DFT results

* TaOCl2 (C2/m): GGA-PBE cell volume 385.0 Å³, number of formula units Z 4
* GaInAs2 (Pmc21): GGA-PBEsol volume of the conventional unit cell (8 atoms) 202.9 Å³
* Ge2LuO7Y (#5): mBEEF unit cell volume (22 atoms) 304.6 Å³
* Cd6HgSe3Te4 (#160): HSE unit cell volume (hexagonal axes, Z = 3) 1368 Å³, volume per atom 32.56 Å³
* F6LiRb2Rh (#225): GGA-PBEsol cell volume V 551.9 Å³, number of atoms in the cell 40
* FeAuTe4 (C2/m): r²SCAN+rVV10 cell volume (Z = 2) 305.9 Å³
* MoTe2OF5 (P-1): r²SCAN+rVV10 volume of the conventional unit cell 339.5 Å³, number of formula units Z 2
* AuBNi (#59): r²SCAN cell volume (36 atoms) 400.7 Å³